First-principles data

We ran r²SCAN on MgIrB4 [Pbam] and found that its absorption of a small sphere in water (400 to 700 nm) is 9.4 μm²/μm³ and its absorption of a small sphere in water (700 to 1350 nm) is 4.9 μm²/μm³.

When Cr2BaS4 [Pmmn] (at a temperature of 300 K) is calculated with r²SCAN, the cubic forces at classical thermal displacements percent of harmonic is 16, the four phonon percent of heat carrying phonons scattering is 4 and the tunnelling percent of conductivity is 4.

We ran r2SCAN+rVV10 on Na4Sc3AlTe8 [R-3m] and found that its energy above hull is 31 meV/atom, its cohesive energy is 3.79 eV/atom, its density is 4.71 g/cm³, its formation energy with spin-orbit coupling is -1.221 eV/atom and its states at Fermi level with spin-orbit coupling is 0.004 per eV per atom.

We ran r²SCAN on SnIn5Sc6 [Immm] and found that its magnetic moment is 0.0 μB/atom.

When LiSrAlF6 [P-31c] is calculated with vdW-DF2, the elastic constant C33 is 96.1 GPa, the elastic constant C44 is 42.9 GPa and the elastic constant C66 is 31.1 GPa.

When MnNiLa2O6 [P2_1/c] (at a temperature of 300 K) is calculated with r2SCAN+U, the lattice thermal conductivity (a) is 4.5 W/(m K), the lattice thermal conductivity (b) is 4.0 W/(m K) and the lattice thermal conductivity (c) is 3.9 W/(m K).

When RuTiBaP2 [I-4m2] is calculated with r²SCAN, the field gradient Vzz (P) is 3.78 ×10²¹ V/m² and the field gradient's asymmetry (P) is 0.84.

When BiPt4Ca [F-43m] is calculated with r²SCAN, the reflectance (450 nm) is 56 %, the reflectance (550 nm) is 46 %, the reflectance (633 nm) is 62 % and the reflectance (650 nm) is 64 %.

We ran r2SCAN+U shifted to the HSE06 gap on FeCs4O4 [P2_1/c] and found that its theoretical onset above band gap is 0.01 eV, its onset of direct absorption at 10 per μm is 2.40 eV, its direct absorption at 589 nm is 0.00 per μm and its efficiency of an ideal solar cell 0.5 μm thick by direct absorption is 8.5 %.

When wurtzite InP (uniaxial [1-100] strain of -0.75%) is calculated with PBEsol, the lowest optical phonon at the zone centre (negative if imaginary) is 51.03 cm⁻¹, the mean lattice thermal conductivity at 300 K is 57.19 W/(m K), the lattice thermal conductivity across the c axis at 300 K is 57.36 W/(m K), the lattice thermal conductivity along the c axis at 300 K is 56.84 W/(m K) and the mean lattice thermal conductivity at 300 K with a single isotope of each element is 57.66 W/(m K). Experimentally, InP (phase not stated) has a thermal conductivity of 0.68 W/(cm K) (polycrystal, 298 K, n-type, n = 6.3e16 cm-3 at 77 K). Experimentally, unstrained InP (zincblende, F-43m) has a thermal conductivity of 0.7 W/(cm K) (300 K).

We ran r²SCAN on GaIn5Pd6 [Cmmm] and found that its volume is 17 Å³/atom.

When half-Heusler BiPdLa is calculated with r2SCAN+rVV10 and r2SCAN, the electron Frohlich coupling is 0.116, the electron polaron binding is 2.0 meV, the electron polaron mass is 0.43 m_e, the hole Frohlich coupling is 0.076, the hole polaron binding is 1.3 meV and the hole polaron mass is 0.24 m_e.

When Nb3Si(100) (P4_2/n)/LaNi2(100) (Fd-3m) is calculated with r2SCAN+rVV10, the work of separation is 3.67 J/m² and the shortest distance across is 2.36 Å.

We ran r2SCAN + spin-orbit coupling on holes in Ba2CaSnTe4 [P2/m] and found that its highest power factor over relaxation time (300 K) is 19 ×10¹⁰ W/(m K² s), its highest power factor over relaxation time (600 K) is 26 ×10¹⁰ W/(m K² s) and its highest power factor over relaxation time (900 K) is 27 ×10¹⁰ W/(m K² s).

We ran r²SCAN on ScBiBa2O5 [Cmc2_1] and found that its energy above hull is 99 meV/atom, its cohesive energy is 5.40 eV/atom, its density is 6.61 g/cm³ and its formation energy with spin-orbit coupling is -2.619 eV/atom.

When Ga2NiCo [Cmcm] is calculated with r²SCAN, the resistivity times mean free path along worst axis is 11.9 ×10⁻¹⁶ Ω m² and the spin polarisation of current is 67 %.

When KDyO2 [R-3m] is calculated with r²SCAN, the field gradient Vzz (K) is -4.07 ×10²¹ V/m², the field gradient's asymmetry (K) is 0.00, the quadrupole coupling size (K) is 5.93 MHz and the highest NQR line (K) is 2.96 MHz.

When Sr2PtGe2 [C2/m] is calculated with r²SCAN, the wavelength (dip in reflectance) is 720 nm and the reflectance (dip in reflectance) is 41 %.

We ran r2SCAN+rVV10 on CaTl2KCl5 [Cmc2_1] and found that its field gradient Vzz (K) is -2.80 ×10²¹ V/m², its field gradient's asymmetry (K) is 0.77, its quadrupole coupling size (K) is 4.08 MHz, its highest NQR line (K) is 2.24 MHz, its field gradient Vzz (Ca) is 1.18 ×10²¹ V/m² and its field gradient's asymmetry (Ca) is 0.38.

We ran r²SCAN on ZrNiZn4 [Pmma] and found that its elastic constant (C44) is 49.6 GPa, its elastic constant (C55) is 64.0 GPa and its elastic constant (C66) is 101 GPa.

When Cu2IrNi5 [Immm] is calculated with r²SCAN, the log moment slope with log volume is 1.53 and the hydrostatic bulk modulus is 218 GPa.

When conduction electrons in BaGeB2Se6 [P1] is calculated with r2SCAN + spin-orbit coupling, the highest power factor over relaxation time (300 K) is 16 ×10¹⁰ W/(m K² s), the highest power factor over relaxation time (600 K) is 22 ×10¹⁰ W/(m K² s) and the highest power factor over relaxation time (900 K) is 21 ×10¹⁰ W/(m K² s).

When Ga2In2Ge [P4/mbm] is calculated with r²SCAN, the plasma frequency is 6.76 eV, the rms Fermi velocity is 10.1 ×10⁵ m/s, the resistivity times mean free path is 11.9 ×10⁻¹⁶ Ω m², the lowest plasma frequency is 6.18 eV, the highest plasma frequency is 7.03 eV and the resistivity times mean free path along best axis is 11.1 ×10⁻¹⁶ Ω m².

When SiSn [P3m1] is calculated with r²SCAN, the median energy of the optical transitions is 3.457 eV.